Calculated properties

hybrid DFT (HSE06) predicts that silver yttrium scandium carbide (AgY2ScC) (P4/mmm) has a unit-cell volume of 108.9 Å³ and a number of atoms in the cell of 5.
r2SCAN+rVV10 gives SrYAuTe2Se (Cmcm) a unit-cell volume of 675.6 Å³ and a number of formula units Z of 4.
DFT (r2SCAN) gives lanthanum nickel arsenide (La2NiAs) (Pnma) a unit-cell volume of 397.0 Å³, a number of atoms in the cell of 16 and a volume per atom of 24.82 Å³.
DFT (r2SCAN) predicts that the Sc-Pt-In compound ScPt2In (Cmcm) has a unit-cell volume (Z = 4) of 297.4 Å³.
DFT (r2SCAN) predicts that Sc4RhSn4 (C2/m) has a unit-cell volume of 805.7 Å³ and a number of formula units Z of 4.
SCAN gives zinc-blende ZnTe a unit-cell volume (Z = 4) of 225.5 Å³.
DFT (r2SCAN) gives GaAlAsSb (Pmc21) a unit-cell volume of 207.2 Å³ and a number of atoms in the cell of 8.
DFT (r2SCAN) gives lutetium iridium silicide (LuIrSi3) (I4mm) a unit-cell volume of 166.1 Å³, a number of formula units Z of 2 and a volume per atom of 16.61 Å³.
PET-OMat-S (machine-learned potential) predicts that ZnAlAsSe (R3m) has a unit-cell volume (hexagonal axes, Z = 3) of 282.9 Å³ and a volume per atom of 23.57 Å³.
hybrid DFT (HSE06) predicts that potassium osmium bromide (K2OsBr6) (C2/m) has a unit-cell volume (18 atoms) of 586.8 Å³ and a volume per atom of 32.60 Å³.
DFT (r2SCAN) predicts that the Cu-Ag-Au compound Cu4AgAu5 (P4/mmm) has a unit-cell volume (10 atoms) of 150.9 Å³.
DFT-PBEsol predicts that Ga5PAsSb3 (R3m) has a unit-cell volume (hexagonal axes) of 769.0 Å³ and a number of atoms in the cell of 30.